DFT results

- InNb3Te2I6 in P3m1: r2SCAN+rVV10 conventional cell volume (Z = 1) 439.6 Å³, volume per atom 36.63 Å³
- W3Te4 in P6_3/m: HSEsol conventional cell volume 323.1 Å³, number of formula units Z 2, volume per atom 23.08 Å³
- SnGe4S5 in Immm: SOGGA conventional cell volume (20 atoms) 391.5 Å³
- SiSn in P6_3mc: r2SCAN0 conventional cell volume 317.8 Å³, number of atoms in the cell 12